DFT results

* rocksalt InP, Al atom occupying an In lattice site, 1 out of 16: r2SCAN+D4 substitutional energy -0.34 eV
* Sb3Te4 in R-3m, (0001) facet: r2SCAN+D4 surface energy per unit area 0.15 J/m2
* Pd8CuIn2 in C2/m: r2SCAN interband ε2 at 3 eV 10, interband ε2 at 5 eV 5.6
* Hf4ZnPN2 in P-6m2: r2SCAN interband ε2 at 0.5 eV 37, interband ε2 at 0.75 eV 43, interband ε2 at 1 eV 37, interband ε2 at 1.25 eV 35, interband ε2 at 1.5 eV 26, interband ε2 at 2 eV 20
* CuAgAl2 in P4/mmm: r2SCAN Cu–Al nearest-neighbor distance 2.58 Å, shortest Ag–Ag bond length 2.81 Å
* Fm-3m Ar(100) on Cmc21 BaZnF4(110), fit 2: r2SCAN+rVV10 W_sep 0.113 J/m2, d_min (film–substrate) 3.18 Å, interfacial dipole shift -0.237 eV
* Ra3CdGe2O8 in P-3m1: r2SCAN shifted to the HSE06 gap photon energy hν at the 1 per micron onset of direct absorption 4.75 eV, calculated onset–gap separation (E_onset − E_gap) 0.32 eV, photon energy hν at the 10 per micron onset of direct absorption 5.40 eV, direct optical absorption coefficient α at λ = 589 nm 0.00 per μm, photovoltaic efficiency limit of a 0.5 μm film from direct optical transitions 0.0 %
* MgCdS2 in I-42d, at 300 K: r2SCAN κL along a 8.3 W m-1 K-1, κL along b 8.3 W m-1 K-1, phonon thermal conductivity parallel to c 8.6 W m-1 K-1
* LiTi3O4 in C2/m, (101) surface: r2SCAN surface energy per unit area 1.13 J/m2
* ordered Mg0.2Cd0.8Te in I-4: r2SCAN orientationally averaged electronic relative permittivity εr,∞ 6.834, zero-frequency electronic refractive index (directional average) 2.614
* film of Pd4S (001) (P-421c) on PdGa (100) (P213): r2SCAN+rVV10 W_sep 3.56 J/m2, d_min (film–substrate) 2.46 Å, work function of Pd4S minus that of PdGa 0.09 eV
* Rb2MgUTe4 in P2/m: r2SCAN+rVV10 U 6d PDOS at EF (states/eV/U atom) 0.059, U 5f PDOS at EF (states/eV/U atom) 1.56, Te 5s PDOS at EF (states/eV/Te atom) 0.004, Te 5p PDOS at EF (states/eV/Te atom) 0.13
* Sc6ZnP2Se3 in C2/m: r2SCAN ΔHf -1.55 eV per atom
* LiTa3O8 (110) (C2/c) on a GeTe (11-20) (R3m) substrate: r2SCAN+rVV10 with HSE06 band edges valence-band offset (LiTa3O8 minus GeTe) -4.06 eV
* CsRb2BAs2 in C2/c: r2SCAN+rVV10 energy above the convex hull 1 meV per atom, cohesive energy (E_coh) 2.99 eV per atom, ρ_calc 3.63 g/cc
* Sr2SiO4 in Fddd, negative charge carriers (e⁻): HSE06 + SOC Seebeck coefficient at 300 K and a carrier concentration of 1e+18 cm⁻³ -385 μV/K, Seebeck coefficient at 300 K and a carrier concentration of 1e+19 cm⁻³ -196 μV/K, Seebeck coefficient at 300 K and a carrier concentration of 1e+20 cm⁻³ -60 μV/K
* Sb2AsS2 in C2/m: r2SCAN+rVV10 energy barrier for interlayer sliding 6.73 meV/Å^2, interlayer slip barrier (harder-to-shear interface if there are two) 6.73 meV/Å^2
* Ruddlesden-Popper Sr2ZrO4 in I4/mmm: r2SCAN electron DOS mass mde 1.3 m_e, conduction-band effective DOS at 300 K 3.8e+19 cm⁻³, splitting between the lowest and second-lowest conduction bands 0.68 eV, hole effective mass 1.7 m_e, effective hole mass for density of states calculations 3.3 m_e, effective density of states for holes at T = 300 K 1.5e+20 cm⁻³
* RaCa2In6O12 in P-6: r2SCAN electron effective mass 0.26 m_e
* Pd4Ag3 in I4/mmm, (1 0 1) facet, slab thickness = 8.3 Å: HSE06 E_vac − EF 4.48 eV
* Cd2Zn3Se5 in R3m: PET-OMAD-S (machine-learned potential) cell volume per atom 24.6 Å^3/atom
* ordered Mg0.125Zn0.875O in Cm, O self-interstitial, at the chemical potential limit most favorable to the defect: r2SCAN with HSE06 band edges (remark: further charges may be stable) defect formation energy at mid-gap 2.94 eV
* YIn2GeTe4 in P2/m: r2SCAN+rVV10 bulk modulus K 43 GPa
* MgO in Fm-3m, Al on Mg's site next to F on O's site: r2SCAN association energy (positive means attraction) for (Al_{Mg}–F_{O})^2+ formed from Al_{Mg}^1+ + F_{O}^1+ -0.59 eV